First-principles data

With DFT (r2SCAN), we obtain for Ba2ZnUO6 in Fm-3m (remark: has imaginary modes) an electronic permittivity of 4.51, an ionic permittivity of 17.0, a refractive index of 2.12, a birefringence of 0.000, a reflectance below the gap of 0.129 and an electronic polarisability of 19.1 Å³ per formula unit.